| formula | space group | method | result |
|---|---|---|---|
| Ni-Au-Cu-Sn compound NiAu$_2$CuSn$_2$ | Immm, orthorhombic | GGA-PBEsol | cell volume V (12 atoms) 207.3 Å³; volume per atom 17.28 Å³ |
| Ba-Sr-Mg-Ag compound BaSrMg$_2$Ag$_2$ | Cmcm, orthorhombic | GGA-PBEsol | cell volume 690.7 Å³; number of atoms in the cell 24; volume per atom 28.78 Å³ |
| BaNiP (barium nickel phosphide) | P2$_1$3, cubic | GGA-PBE | volume of the unit cell (Z = 4) 257.0 Å³ |
| Ti$_3$Ta$_2$C$_4$ (titanium tantalum carbide) | C2/m, monoclinic | r²SCAN | conventional cell volume 208.1 Å³; number of formula units Z 2 |
| La$_2$FeVS$_6$ (lanthanum iron vanadium sulfide) | Fm$\bar{3}$m, cubic | GGA-PBEsol | volume of the conventional unit cell (Z = 4) 748.4 Å³ |
| KLiNb$_2$O$_6$ (potassium lithium niobium oxide) | R3, rhombohedral | GGA-PBEsol | volume of the unit cell (hexagonal axes, 30 atoms) 371.9 Å³ |
| WSi$_2$ (tungsten silicide) | Pnma, orthorhombic | r²SCAN | volume of the conventional unit cell (12 atoms) 169.3 Å³ |
| Mg2Rh3Sb | P-3m1 | r²SCAN | cell volume 91.44 Å³; number of atoms in the cell 6 |
| LaRu2GeP | I4mm | TM | unit cell volume 174.9 Å³; number of atoms in the cell 10 |
| ThLa$_2$Si$_6$CN$_{10}$ | Cmm2, orthorhombic | r²SCAN | conventional cell volume 1014 Å³; number of atoms in the cell 80 |
| Ba-Ag compound Ba$_2$Ag | I4/mmm, tetragonal | r²SCAN+rVV10 | unit cell volume 255.1 Å³; number of atoms in the cell 6 |
| CaIrAs (calcium iridium arsenide) | P2$_1$3, cubic | r²SCAN+rVV10 | conventional cell volume 256.8 Å³; number of formula units Z 4 |
| Zr-Mn-Ni compound ZrMnNi | Amm2, orthorhombic | r²SCAN | cell volume V 365.3 Å³; number of atoms in the cell 24 |
| Mg6SiSn2 | Immm | PBEsol+D3 | cell volume (18 atoms) 427.6 Å³; volume per atom 23.75 Å³ |
| ZrHfS$_2$Se$_2$ | C2/m, monoclinic | PET-OMAD-S+D3(BJ) (machine-learned potential) | volume of the unit cell 517.8 Å³; number of atoms in the cell 24 |
| Fe-Co-Al compound Fe$_2$CoAl | Immm, orthorhombic | r²SCAN | cell volume V 94.96 Å³; number of formula units Z 2 |